DFT results

Calculations on ordered Hf<sub>0.5</sub>Ti<sub>0.5</sub>NbSi<sub>2</sub> (Pmmm) with r²SCAN yield a volume of the unit cell (8 atoms) of 126.9 Å³.

With HSE06, we obtain for Cr<sub>6</sub>Al<sub>2</sub>GaC<sub>3</sub> (C2/m) (remark: doubtful) a volume of the unit cell (24 atoms) of 303.7 Å³ and a volume per atom of 12.65 Å³.

With PET-OMat-S (machine-learned potential), we obtain for Ag2Au (P-3m1) a volume of the unit cell of 53.47 Å³, a number of formula units Z of 1 and a volume per atom of 17.82 Å³.

Calculations on Fe<sub>3</sub>TlGe<sub>2</sub> (P6/mmm) with PBEsol (remark: not the ground state) yield a volume of the unit cell (6 atoms) of 89.85 Å³.

Calculations on SrMgCdSi<sub>2</sub> (P4<sub>2</sub>/mmc) with LDA yield a volume of the unit cell of 210.7 Å³, a number of formula units Z of 2 and a volume per atom of 21.07 Å³.

With r2SCAN+rVV10, we obtain for LiCu<sub>4</sub>B<sub>9</sub>C<sub>12</sub>N<sub>9</sub>I<sub>5</sub> (P1) a volume of the unit cell of 1117 Å³ and a number of formula units Z of 2.

Calculations on C<sub>5</sub>H<sub>3</sub>ClN<sub>2</sub>O<sub>2</sub> (P1) with r2SCAN+D3(BJ) yield a volume of the unit cell of 146.1 Å³ and a number of atoms in the cell of 13.

Calculations on dicopper tin trisulfide (P-3m1) with LDA yield a volume of the unit cell of 95.30 Å³ and a number of atoms in the cell of 6.

With MACE-MPA-0 (machine-learned potential), we obtain for Fe<sub>2</sub>Ir<sub>3</sub>Zn (P4/mmm) a volume of the unit cell (6 atoms) of 82.15 Å³.

With r2SCAN+U, we obtain for MgCoGe<sub>2</sub>O<sub>6</sub> (P2<sub>1</sub>/c) a volume of the unit cell (Z = 4) of 455.6 Å³.

Calculations on Sn3SiO8 (R-3) with PBEsol yield a volume of the unit cell (hexagonal axes) of 364.4 Å³, a number of formula units Z of 3 and a volume per atom of 10.12 Å³.

Calculations on Bi (P4/nmm) with PBEsol yield a volume of the unit cell of 66.67 Å³, a number of atoms in the cell of 2 and a volume per atom of 33.34 Å³.

With HSE06, we obtain for YF3 (Pmmn) a volume of the unit cell (Z = 2) of 94.83 Å³ and a volume per atom of 11.85 Å³.

Calculations on Ga2AlP2Sb (I-4m2) with PET-OMat-S (machine-learned potential) yield a volume of the unit cell (Z = 2) of 283.7 Å³.

With r²SCAN, we obtain for K<sub>2</sub>Hg(SO<sub>4</sub>)<sub>2</sub> (R-3m) a volume of the unit cell (hexagonal axes, 39 atoms) of 514.8 Å³ and a volume per atom of 13.20 Å³.

Calculations on ordered Sn<sub>0.125</sub>Si<sub>0.875</sub> (P-43m) with GFN1-xTB (tight binding) yield a volume of the unit cell (8 atoms) of 183.7 Å³.

With HSE06, we obtain for LiCdHgGaTe<sub>4</sub> (I-4) a volume of the unit cell (16 atoms) of 522.6 Å³.

Calculations on indium (I4/mmm) with LDA yield a volume of the unit cell (2 atoms) of 49.06 Å³.

Calculations on SrMgPdSn<sub>2</sub> (F222) with HISS yield a volume of the unit cell of 498.6 Å³ and a number of atoms in the cell of 20.

With rev-vdW-DF2, we obtain for VSbS<sub>3</sub> (P3m1) a volume of the unit cell (Z = 1) of 115.2 Å³.

Calculations on Ni2AgAl3 (P3m1) with EAM (force field) (remark: doubtful: it relaxed to a cell whose proportions differ from the given one's by over 8%) yield a volume of the unit cell (Z = 1) of 90.13 Å³.

With r²SCAN, we obtain for Ba7Gd2O10 (R-3m) a volume of the unit cell (hexagonal axes) of 1097 Å³, a number of atoms in the cell of 57 and a volume per atom of 19.24 Å³.

Calculations on aluminium sulfide (I4<sub>1</sub>md) with HSE06 yield a volume of the unit cell (Z = 4) of 481.4 Å³ and a volume per atom of 24.07 Å³.

With rVV10, we obtain for ZnSn<sub>3</sub>O<sub>4</sub> (Pmm2) a volume of the unit cell (Z = 1) of 146.8 Å³ and a volume per atom of 18.36 Å³.